At the r²SCAN+rVV10 level, monoclinic C14H14N8NiO2 (#14) shows an exfoliation energy of 20.9 meV/Å², an exfoliation energy of 17 meV/atom, a layer ionisation energy of 6.01 eV, a layer electron affinity of 4.02 eV and a layer net moment of 2 μB per formula unit. At the r²SCAN+rVV10 level, monoclinic Mn2VSe6 (#12) shows an exfoliation energy of 20.6 meV/Å², an exfoliation energy of 73 meV/atom, an exfoliation energy from a better stacking of 22.4 meV/Å², a layer states at Fermi level of 0.30 per eV per atom and a layer band overlap of 0.65 eV. At the r²SCAN+rVV10 level, Ba2PdIn (R3m) shows an exfoliation energy of 28.1 meV/Å², an exfoliation energy of 138 meV/atom, a layer states at Fermi level of 0.84 per eV per atom, a layer work function of 2.58 eV and a layer net moment of 0.43 μB per formula unit. At the r²SCAN+U+rVV10 level, triclinic MnH10C8O12 (#2) shows an exfoliation energy of 29.6 meV/Å², an exfoliation energy of 92 meV/atom, an exfoliation energy without relaxing the layer of 39.6 meV/Å² and a layer ionisation energy of 5.27 eV. According to r²SCAN+rVV10, monoclinic CCPSe (#5) has an exfoliation energy of 17.6 meV/Å² and an exfoliation energy without the dispersion term of 3.4 meV/Å². At the r²SCAN+rVV10 level, BiAlO3 (R-3) shows an exfoliation energy of 17.7 meV/Å², an exfoliation energy of 38 meV/atom and a layer ionisation energy of 4.83 eV. At the r²SCAN+rVV10 level, HfBi2 (Fmmm) shows an exfoliation energy of 28.0 meV/Å², an exfoliation energy of 99 meV/atom, a layer states at Fermi level of 0.46 per eV per atom, a layer work function of 4.23 eV and a layer thickness between outermost nuclei of 4.48 Å. According to r²SCAN+rVV10, monoclinic CrHfTe4 (#10) has an exfoliation energy of 20.64 meV/Å². At the r²SCAN+rVV10 level, Ca2LaZn2Si2 (R-3m) shows an exfoliation energy of 63.8 meV/Å², an exfoliation energy of 137 meV/atom, an exfoliation energy from a better stacking of 64.3 meV/Å², a layer states at Fermi level of 0.64 per eV per atom and a layer work function of 3.37 eV. At the r²SCAN+rVV10 level, InOCl (Pmmn) shows an exfoliation energy of 13.2 meV/Å², an exfoliation energy of 32 meV/atom, a layer ionisation energy of 8.07 eV and a layer electron affinity of 4.68 eV. At the r²SCAN+rVV10 level, monoclinic C7H6CoN4 (#15) shows an exfoliation energy of 11.1 meV/Å², an exfoliation energy of 18 meV/atom, a layer ionisation energy of 4.68 eV, a layer electron affinity of 2.44 eV and a layer thickness between outermost nuclei of 7.44 Å. According to r²SCAN+rVV10, LiSnP (P63mc) has an exfoliation energy of 37.8 meV/Å².